DFT results

RPBE predicts that W has a unit cell volume (2 atoms) of 32.66 Å³.

PET-MAD-S 1.6 (machine-learned potential) gives PtPd3GeSi3 (space group Pm, No. 6) a unit cell volume of 121.6 Å³, a number of formula units Z of 1 and a volume per atom of 15.20 Å³.

GGA-PBEsol gives Cu2SiO3 (space group Imm2, No. 44) a unit-cell volume of 127.2 Å³ and a number of formula units Z of 2.

PET-MAD-S 1.6 (machine-learned potential) predicts that TiVGe4 (space group F222) has a volume of the unit cell (24 atoms) of 361.1 Å³.

GGA-PBEsol gives W3Nb (space group Fm-3m, No. 225) a unit cell volume (16 atoms) of 256.9 Å³.

r²SCAN+rVV10 predicts that Sr(OH)2·H2O (space group Imm2, No. 44) has a cell volume of 143.8 Å³ and a number of atoms in the cell of 16.

r²SCAN+rVV10 gives Th3CeCa4As8 (space group R-3m, No. 166) a cell volume V (hexagonal axes, 48 atoms) of 1296 Å³ and a volume per atom of 27.01 Å³.

GGA-PBEsol predicts that ScInNa2SeS3 (space group Pm, No. 6) has a unit cell volume of 167.9 Å³, a number of atoms in the cell of 8 and a volume per atom of 20.99 Å³.

r²SCAN predicts that ZnRb5GeBr3 (space group P21/m, No. 11) has a cell volume V (20 atoms) of 811.4 Å³.

r²SCAN predicts that Ni2YbAs2 (space group I4/mmm, No. 139) has a unit cell volume (10 atoms) of 158.9 Å³ and a volume per atom of 15.89 Å³.

PET-MAD-S 1.6 (machine-learned potential) predicts that CdHg3BeSe5 (space group Imm2) has a conventional cell volume (20 atoms) of 532.6 Å³ and a volume per atom of 26.63 Å³.

PET-MAD-S 1.6 (machine-learned potential) predicts that GaScN2 (space group R-3m, No. 166) has a unit cell volume (hexagonal axes) of 124.0 Å³ and a number of formula units Z of 3.